Computed values

* La2YAlTe6 in Cmc2_1, temperature: 900, bands: hse06, carriers: holes, doping: 19: r2SCAN's bands fitted to HSE06's (with spin-orbit coupling) Eg of the adopted band structure in HSE06 with spin-orbit interaction 1.50 eV
* In4S3 in Pnnm, temperature: 300, bands: hse06, carriers: holes, doping: 19: r2SCAN's bands fitted to HSE06's (with spin-orbit coupling) Eg of the adopted band structure in HSE06 with spin-orbit interaction 1.03 eV